DFT results

## intermetallic Pd7Au3Zn2 (space group Fmmm)
DFT-r2SCAN results
⟨V_Bader⟩(Pd): 15.5 Å³
⟨V_Bader⟩(Au): 17.6 Å³
⟨V_Bader⟩(Zn): 11.3 Å³

## copper sulfate (space group P-1)
r2SCAN+U results
⟨V_Bader⟩(Cu): 12.0 Å³
⟨V_Bader⟩(S): 3.4 Å³
⟨V_Bader⟩(O): 14.6 Å³

## intermetallic YRuZn2 (space group P21/m)
DFT-r2SCAN results
⟨V_Bader⟩(Y): 15.4 Å³
⟨V_Bader⟩(Ru): 22.1 Å³
⟨V_Bader⟩(Zn): 16.5 Å³

## C12H9Cl4NO2 (space group P-1)
r2SCAN+rVV10 results
⟨V_Bader⟩(C): 8.2 Å³
⟨V_Bader⟩(H): 6.7 Å³
⟨V_Bader⟩(O): 18.0 Å³
⟨V_Bader⟩(N): 11.0 Å³
⟨V_Bader⟩(Cl): 27.4 Å³

## CsNaTiBr6 (cesium sodium titanium bromide) (space group P312)
r2SCAN+rVV10 results
⟨V_Bader⟩(Cs): 39.7 Å³
⟨V_Bader⟩(Na): 9.3 Å³
⟨V_Bader⟩(Ti): 9.2 Å³
⟨V_Bader⟩(Br): 40.4 Å³

## NaBa3RhO6 (sodium barium rhodium oxide) (space group R-3c)
DFT-r2SCAN results
⟨V_Bader⟩(Na): 8.4 Å³
⟨V_Bader⟩(Ba): 23.4 Å³
⟨V_Bader⟩(Rh): 10.2 Å³
⟨V_Bader⟩(O): 14.4 Å³

## Bi2TiO5 (bismuth titanium oxide) (space group Cmcm)
DFT-r2SCAN results
⟨V_Bader⟩(Bi): 21.0 Å³
⟨V_Bader⟩(Ti): 7.5 Å³
⟨V_Bader⟩(O): 15.2 Å³

## intermetallic CrPd5Ag2 (space group I4/mmm)
DFT-r2SCAN results
⟨V_Bader⟩(Cr): 10.7 Å³
⟨V_Bader⟩(Pd): 16.2 Å³
⟨V_Bader⟩(Ag): 15.6 Å³

## Ti2RhIrAs2 (space group Pm)
DFT-r2SCAN results
⟨V_Bader⟩(Ti): 10.3 Å³
⟨V_Bader⟩(Rh): 19.5 Å³
⟨V_Bader⟩(Ir): 22.0 Å³
⟨V_Bader⟩(As): 19.8 Å³

## intermetallic ScCoNi (space group Imma)
DFT-r2SCAN results
⟨V_Bader⟩(Sc): 10.7 Å³
⟨V_Bader⟩(Co): 14.9 Å³
⟨V_Bader⟩(Ni): 15.0 Å³

## NaCdGe (sodium cadmium germanide) (space group Imm2)
DFT-r2SCAN results
⟨V_Bader⟩(Na): 9.5 Å³
⟨V_Bader⟩(Cd): 28.0 Å³
⟨V_Bader⟩(Ge): 29.7 Å³

## Sr3Ga2Si3 (space group Cmcm)
DFT-r2SCAN results
⟨V_Bader⟩(Sr): 20.5 Å³
⟨V_Bader⟩(Ga): 24.9 Å³
⟨V_Bader⟩(Si): 29.6 Å³